Compound & Space group & Theory & Result \\
\hline
monoclinic Mg-Rh compound Mg$_{5}$Rh & C2/m, No. 12 & DFT-r2SCAN & elastic constant (C44) 54.8 GPa; elastic constant (C55) 36.4 GPa; elastic constant (C66) 51.5 GPa; elastic constant (C15) -13.5 GPa; elastic constant (C25) -7.8 GPa; elastic constant (C35) 27.3 GPa \\
monoclinic C$_{2}$H$_{6}$Br$_{2}$SSe & P2$_{1}$/c, No. 14 & r2SCAN+rVV10 & elastic constant (C11) 23.6 GPa; elastic constant (C12) 8.7 GPa; elastic constant (C13) 9.1 GPa; elastic constant (C22) 21.8 GPa; elastic constant (C23) 7.6 GPa; elastic constant (C33) 15.5 GPa \\
Ba4SnS5 & I4 & r2SCAN+rVV10 & elastic constant (C16) -11.0 GPa \\
cubic cobalt tin boride (Co$_{6}$Sn$_{2}$B) & Fm$\bar{3}$m, No. 225 & DFT-r2SCAN & elastic constant (C11) 209 GPa; elastic constant (C12) 146 GPa; elastic constant (C44) 92.0 GPa \\
cubic Sc-Fe-In compound ScFe$_{4}$In & F$\bar{4}$3m, No. 216 & DFT-r2SCAN & elastic constant (C11) 171 GPa; elastic constant (C12) 77.3 GPa; elastic constant (C44) 82.3 GPa \\
Pt5Zn2Si & Pbam & DFT-r2SCAN & elastic constant (C44) 77.0 GPa; elastic constant (C55) 102 GPa; elastic constant (C66) 50.6 GPa \\
tetragonal Ti-Rh-Pd-Al compound TiRhPdAl & I$\bar{4}$m2, No. 119 & DFT-r2SCAN & elastic constant (C11) 243 GPa; elastic constant (C12) 171 GPa; elastic constant (C13) 164 GPa; elastic constant (C33) 264 GPa; elastic constant (C44) 87.6 GPa; elastic constant (C66) 140 GPa \\
triclinic Sr$_{2}$V$_{2}$O$_{7}$ & - & DFT-r2SCAN & elastic constant (C45) -1.3 GPa; elastic constant (C46) -3.2 GPa; elastic constant (C56) -3.1 GPa \\